Calculated properties

r2SCAN+rVV10 with HSE06 band edges predicts that Co on Mg's site in MgCdSe2 in R3m (in the growth that favours it most) has a defect formation energy E^f for a mid-gap Fermi level of 0.26 eV.
r2SCAN with HSE06 band edges predicts that Ta on the Li site in β-lithium orthotantalate (Wyckoff site 8f, x = 0.04, y = 0.1, z = 0.13, optimal growth conditions for forming this defect) (remark: further charges may be stable) has a defect formation energy E^f for a mid-gap Fermi level of -1.77 eV.
r2SCAN+rVV10 with HSE06 band edges predicts that Se on In's site in In2Se2S in I41md (in the growth that favours it most) (remark: further charges may be stable) has a defect formation energy E^f for a mid-gap Fermi level of 1.34 eV.
r2SCAN with HSE06 band edges gives H in an interstitial position in Cu2CdSnSe2S2 in No. 42 (in the growth environment that most promotes this defect) a defect formation energy E^f for a mid-gap Fermi level of 1.25 eV.
r2SCAN with HSE06 band edges gives Si on the Zn site in kesterite Ag2ZnSiSe4 (in the growth environment that most promotes this defect) a defect formation energy E^f for a mid-gap Fermi level of 1.53 eV.
r2SCAN with HSE06 band edges gives Cl on the O site in argutite (germania) (in the growth environment that most promotes this defect) (remark: further charges may be stable) a defect formation energy E^f for a mid-gap Fermi level of 3.10 eV.
r2SCAN with HSE06 band edges predicts that Ba on the Sr site in BaSr2O3 in No. 71 (in the growth environment that most promotes this defect) has a defect formation energy E^f for a mid-gap Fermi level of 0.28 eV.
r2SCAN with HSE06 band edges predicts that interstitial H in InPS4 in I-4 (in the growth that favours it most) has a defect formation energy E^f for a mid-gap Fermi level of 1.42 eV.